We ran PET-OMat-S (machine-learned potential) on tetragonal HfTi<sub>4</sub>N<sub>5</sub> (I4/m, No. 87) and found that its unit cell volume is 201.9 Å³ and its number of formula units Z is 2. We ran WC on tetragonal Ce<sub>2</sub>BiO<sub>2</sub> (I4/mmm, No. 139) and found that its unit cell volume (10 atoms) is 203.2 Å³. When monoclinic BaAg<sub>2</sub>GeSSe<sub>3</sub> (Cm, No. 8) is calculated with PBEsol, the unit cell volume is 401.1 Å³ and the number of formula units Z is 2. We ran HSE06 on monoclinic Cs<sub>2</sub>LiAsO<sub>3</sub> (P2<sub>1</sub>/m, No. 11) and found that its unit cell volume (Z = 2) is 316.3 Å³. We ran PBEsol on MoPt (P-6m2) and found that its unit cell volume (2 atoms) is 29.98 Å³ and its volume per atom is 14.99 Å³. When monoclinic GaAl<sub>3</sub>N<sub>3</sub>Sb (Cm, No. 8) is calculated with PBEsol, the unit cell volume (Z = 2) is 250.5 Å³ and the volume per atom is 15.66 Å³. When tetragonal ordered K<sub>1.5</sub>Na<sub>0.5</sub>Te (P-4m2, No. 115) is calculated with SevenNet-0 (machine-learned potential), the unit cell volume (6 atoms) is 260.8 Å³. We ran PBEsol on FeAg3 (Pm-3m) (remark: not the ground state) and found that its unit cell volume is 62.92 Å³, its number of formula units Z is 1 and its volume per atom is 15.73 Å³. When cubic MgLaCu<sub>2</sub> (Fm-3m, No. 225) is calculated with r2SCAN, the unit cell volume is 324.5 Å³ and the number of atoms in the cell is 16. When cubic Li<sub>2</sub>CuPb (F-43m, No. 216) is calculated with r2SCAN, the unit cell volume is 262.3 Å³ and the number of atoms in the cell is 16. We ran r2SCAN on rhombohedral Hg<sub>5</sub>Zn<sub>2</sub>Se<sub>3</sub>Te<sub>4</sub> (R3m, No. 160) and found that its unit cell volume (hexagonal axes, 42 atoms) is 1299 Å³ and its volume per atom is 30.94 Å³. When Na2PtO3 (C2/c) is calculated with PBE, the unit cell volume (Z = 4) is 277.0 Å³.